Computed values

At the r2SCAN meta-GGA level, Pt2 Sc1 Zn1 (#139) shows a total spin moment of 0.00 μB/formula unit.